| compound | space group | theory | principal EFG component V<sub>zz</sub> at the Cu site [×10²¹ V/m²] | asymmetry parameter of the electric field gradient at Cu | magnitude of C<sub>Q</sub>(Cu) [MHz] | maximum copper nuclear quadrupole resonance (NQR) frequency [MHz] |
|---|---|---|---|---|---|---|
| Au1 Cu2 Sn4 | R-3m | DFT-r2SCAN | -1.30 | 0.00 | 6.93 | 3.47 |